[r2SCAN+rVV10] Pu2AgS4 (Fd-3m, no. 227): band centre from the Fermi level (filled shells, S 3p) = -2.91 eV